First-principles data

Compound  Symmetry  Theory  Remark  Total spin moment [μB per formula unit]
Co6Ni3Cu  Amm2  DFT (PBEsol)  another spin order may be lower  11.92
C15 ThMg2  -  DFT (r2SCAN)  -  0.00
cubic Si12B4C15  I-43m  hybrid DFT (HSE06)  -  0.00
CaSnO3  R3c  r²SCAN+rVV10  -  0.00
orthorhombic MgSeO4  Cmcm  r²SCAN+rVV10  -  0.00
hexagonal Cs2GeO3  P63  DFT (PBEsol)  -  0.00
tetragonal BaYNiO4  P4/mmm  r²SCAN+U  -  0.00
tetragonal CaCo2Si3  I4/mmm  DFT (r2SCAN)  the magnetic order is undecided  0.19
cubic CdO2  Pa-3  r²SCAN+rVV10  -  0.00
tetragonal ThHgBiN  P4/nmm  DFT-LDA  -  0.00
Fe2TiGa  Fm-3m  DFT (PBE)  -  0.89
monoclinic PdAu4  C2/m  DFT (r2SCAN)  -  0.00
Ca2RuRh3  R-3m  r²SCAN+rVV10  -  1.75
hexagonal Gd2CuGa3  P63/mmc  PBE+U  another spin order may be lower  15.11
orthorhombic LuFeO3  Pnma  r²SCAN+U  -  0.00
La3LuO4Cl4  P4mm  hybrid DFT (HSE06)  -  0.00
orthorhombic Ca2GaSbN4  Pmn21  DFT (r2SCAN)  -  0.00
NbCo2Si  Fm-3m  PBEsol+SOC  -  1.68
Cs2KMoCl6  Fm-3m  DFT (r2SCAN)  other calculations of this phase find no net moment  3.00
BaCS3  Pnma  r²SCAN+rVV10  -  0.00
hexagonal Sc3PtGa3Ge2  P-62m  DFT (r2SCAN)  -  0.00
hexagonal Sc4O4SeS  P-6m2  r²SCAN+rVV10  -  0.00
MnCl3  C2/c  r²SCAN+U+rVV10  -  0.00
monoclinic Nb2Se  C2/m  DFT (PBEsol)  -  0.00
monoclinic Co5Cu2  C2/m  BLYP  another spin order may be lower  7.65
monoclinic Hf2GaAl  C2/m  DFT (r2SCAN)  -  0.00
FeSbS  Pmn21  TASK  another spin order may be lower  0.96
tetragonal Zr5F16  P4/nnc  DFT (r2SCAN)  -  0.00
tetragonal GaTiTaO6  P-421m  r²SCANh  -  0.00
orthorhombic AcNi2Al5  Immm  DFT (r2SCAN)  -  0.00
hexagonal UAs  P63/mmc  DFT (PBE)  -  2.7
monoclinic Ce2Ta2C3  C2/m  DFT (r2SCAN)  -  0.00